Simulation summary

Li5OBr3 (Immm); PBEsol; ε(0) 16
ordered Sc0.5In0.5N (R-3m), pressure: 6 GPa; PBE; ε(0) 41